Calculated properties

When rhombohedral YGeAsTe in R3m is calculated with r2SCAN+D4, the cell volume V (hexagonal axes, 12 atoms) is 319.6 Å³.